DFT results

According to r2SCAN, TiPdAuIn (F-43m) has a σ_abs/V for a small spherical nanoparticle in water at λ = 400–700 nm of 11 μm²/μm³ and a σ_abs/V for a small spherical nanoparticle in water at λ = 700–1350 nm of 8.0 μm²/μm³.
According to HSE06, InCs4AsCl12 (#123) has a computed bandgap energy of 1.6 eV.